AgY$_2$KO$_4$ (space group P$\bar{3}$m1, trigonal) | r2SCAN meta-GGA | unit cell volume 130.0 Å³ | number of atoms in the cell 8